Simulation summary

Compound & Symmetry & Theory & Result \\
\hline
Ag3Se2 & P-421m & hybrid DFT (HSE06) & magnitude of the largest Se magnetic moment within atomic spheres 0.25 Bohr magnetons \\
CuNiF2 & R-3m & hybrid DFT (HSE06) & magnitude of the largest Ni magnetic moment within atomic spheres 1.73 Bohr magnetons; magnitude of the largest F magnetic moment within atomic spheres 0.11 Bohr magnetons \\